First-principles data

V4GeSiN2 (P-6m2) by DFT (r2SCAN) => Curie point temperature 250 K, magnetic ordering temperature in the mean-field approximation 491 K, magnon bandwidth W 384 meV
La3VO6 (Cmc21) by r2SCAN+U => Curie point temperature 3.3 K, magnetic ordering temperature in the mean-field approximation 4.5 K, Curie-Weiss temperature θCW 4.5 K, magnon bandwidth W 1.8 meV, spin wave stiffness D 6.2 meV Å², micromagnetic exchange constant 0.03 pJ/m